Calculated properties

At the DFT (PBEsol) level, Cs3AgAuI (C2/c) (remark: doubtful) shows a conduction-band effective mass of 0.77 m0.

At the DFT (r2SCAN) level, MgTi2Ir2 (P4/mbm) shows a computed band gap of 0.00 eV.

At the DFT (r2SCAN) level, Al3Zr10Sb3 (P-62m) shows an E_form of -0.65 eV per atom.

According to r2SCAN+rVV10, C32H26Mn2N4O10 (P-1) has a conduction-band effective mass of 4.80 m0.

At the r2SCAN+U level, NiAgF6 (P21/c) (calculated at 300 K) shows a lattice heat conductivity of 7.1 W m⁻¹ K⁻¹, an isotopically pure lattice thermal conductivity of 7.2 W m⁻¹ K⁻¹, a lattice thermal conductivity at a grain size of 100 nm of 5.4 W m⁻¹ K⁻¹, a lattice contribution to the thermal diffusivity of 2.5 mm²/s, a CV/V of 2.82 MJ/(m³ K) and an anharmonic phonon linewidth as a percentage of phonon frequency (weighted by heat capacity) of 2.7.

At the DFT (r2SCAN) level, ZrHf2 (Cmcm) shows a shear modulus μ of 54.7 GPa, a Young's modulus (Y) of 140 GPa, a Poisson's ratio ν of 0.28, a crystallographic density Dx of 10.9 g/cm³, an incompressibility K of 106 GPa and a universal anisotropy of 0.05.

According to DFT (r2SCAN), Lu3PSe2 (P-3m1) has an E_form of -1.85 eV per atom.

According to DFT (r2SCAN), AuEu3O6 (P-1) has an elastic stiffness constant C44 of 51.0 GPa, an elastic stiffness constant C55 of 73.4 GPa, an elastic stiffness constant C66 of 51.5 GPa, an elastic stiffness constant C14 of 2.7 GPa, an elastic stiffness constant C15 of -9.3 GPa and an elastic stiffness constant C16 of -3.9 GPa.

According to DFT (r2SCAN), Sc2O2Se (P63/mmc) has a mean Bader charge on scandium atoms of 2.00 e, a mean Bader charge on oxygen atoms of -1.37 e and a mean Bader charge on selenium atoms of -1.26 e.

At the r2SCAN+rVV10 level, AgBaP (P213) shows a bulk/shear modulus ratio of 2.78, a longitudinal sound velocity of 3.45 km/s, a transverse speed of sound of 1.70 km/s, a mean sound velocity vm of 1.91 km/s, a Debye temperature of 191 K and a minimum lattice thermal conductivity of 0.43 W m⁻¹ K⁻¹.

At the r2SCAN shifted to the HSE06 gap level, Na6Cu9P8O32 (P-1) shows a refractive index extrapolated to infinite wavelength of 1.73, a high-frequency relative permittivity of 2.99, a RI at 589 nm of 1.76, a birefringence in the long-wavelength limit of 0.065, a birefringence at 589 nm of 0.079 and an Abbe number (νd) of 26.

At the DFT (PBEsol) level, SnBa2Te3 (P-3m1) shows a conduction-band effective mass of 0.24 m0.

According to HSE06 + spin-orbit coupling, free holes in Ba3SiS5 (I4/mcm) has a Seebeck coefficient at 900 K and a carrier concentration of 1e+18 cm⁻³ of 689 μV K⁻¹, a Seebeck coefficient at 900 K and a carrier concentration of 1e+19 cm⁻³ of 491 μV K⁻¹, a Seebeck coefficient at 900 K and a carrier concentration of 1e+20 cm⁻³ of 300 μV K⁻¹ and a Seebeck coefficient at 900 K and a carrier concentration of 1e+21 cm⁻³ of 134 μV K⁻¹.

At the r2SCAN+rVV10 level, Bi2SrTe4 (Cmcm) shows a 6s orbital population per Bi atom (occupied states) of 2.0, a centre of gravity of the occupied Bi 6s states with respect to the top of the valence band of -10.68 eV, a 6p orbital population per Bi atom (occupied states) of 2.5, a 5s orbital population per Te atom (occupied states) of 1.8, a centre of gravity of the occupied Te 5s states with respect to the top of the valence band of -10.33 eV and a 5p orbital population per Te atom (occupied states) of 4.7.

At the DD-PBE0 level, ordered Sr0.5Ca0.5SnO3 (Amm2) shows a computed band gap of 5.04 eV.

According to HSE06 + spin-orbit coupling, free holes in scheelite-type sodium perrhenate has a peak relaxation-time-normalized power factor at 300 K of 13 ×10¹⁰ W/(m K² s), a peak relaxation-time-normalized power factor at 600 K of 24 ×10¹⁰ W/(m K² s) and a peak relaxation-time-normalized power factor at 900 K of 28 ×10¹⁰ W/(m K² s).